r²SCAN run on trigonal HfNb3V8 (P3m1) finished: hull distance = 6 meV per atom, cohesive energy per atom = 5.29 eV atom⁻¹, DOS at the Fermi level = 1.26 per eV per atom, γ_band = 35.6 mJ/(mol K²), crystallographic density Dx = 7.82 g/cc, spin-orbit-corrected formation energy per atom = -0.043 eV atom⁻¹
r²SCAN run on tetragonal B2Co9Ge4 (I-42m) finished: hull distance = 25 meV per atom, cohesive energy per atom = 4.80 eV atom⁻¹, DOS at the Fermi level = 0.40 per eV per atom, γ_band = 14.2 mJ/(mol K²), crystallographic density Dx = 8.73 g/cc
r²SCAN run on monoclinic Pd3Te2 (P21/m) finished: hull distance = 85 meV per atom, cohesive energy per atom = 3.68 eV atom⁻¹, DOS at the Fermi level = 0.51 per eV per atom, γ_band = 5.95 mJ/(mol K²), crystallographic density Dx = 8.88 g/cc, spin-orbit-corrected formation energy per atom = -0.303 eV atom⁻¹; vs measured: Pd3Te2 (Rh3Te2 type, Cmcm): density 9.87 g/cm³ (X-ray density, X-ray diffraction)
r2SCAN+rVV10 run on monoclinic CrCsCuSe2Te (P21/m) finished: hull distance = 24 meV per atom, cohesive energy per atom = 3.55 eV atom⁻¹, DOS at the Fermi level = 0.27 per eV per atom, γ_band = 3.78 mJ/(mol K²), crystallographic density Dx = 5.55 g/cc, spin-orbit-corrected formation energy per atom = -0.786 eV atom⁻¹
r²SCAN run on orthorhombic GePd3 (Immm) finished: hull distance = 88 meV per atom, cohesive energy per atom = 4.40 eV atom⁻¹, DOS at the Fermi level = 0.44 per eV per atom, γ_band = 4.12 mJ/(mol K²), crystallographic density Dx = 10.87 g/cc
r²SCAN run on Pd2Cu2Ag7 (C2/m) finished: hull distance = 103 meV per atom, cohesive energy per atom = 3.24 eV atom⁻¹, DOS at the Fermi level = 0.27 per eV per atom, γ_band = 7.2 mJ/(mol K²), crystallographic density Dx = 10.14 g/cc
r²SCAN run on Ta2CN (P4/mmm) finished: hull distance = 178 meV per atom, cohesive energy per atom = 7.92 eV atom⁻¹, DOS at the Fermi level = 0.36 per eV per atom, γ_band = 3.44 mJ/(mol K²), crystallographic density Dx = 14.83 g/cc, spin-orbit-corrected formation energy per atom = -0.835 eV atom⁻¹
r²SCAN run on Ba3AuGa (C2/m) finished: hull distance = 60 meV per atom, cohesive energy per atom = 2.95 eV atom⁻¹, DOS at the Fermi level = 0.87 per eV per atom, γ_band = 10.30 mJ/(mol K²), crystallographic density Dx = 5.28 g/cc, spin-orbit-corrected formation energy per atom = -0.475 eV atom⁻¹